Calculated properties

neodymium gallium garnet (Nd3Ga5O12) by DFT-r2SCAN → bulk modulus 170 GPa; vs experiment: bulk modulus 166.97 GPa (garnet, cubic, 293 K, adiabatic, from single-crystal elastic constants, ultrasonic pulse)
Sc3Pd4In intermetallic (R-3m, #166) by DFT-r2SCAN → bulk modulus 124 GPa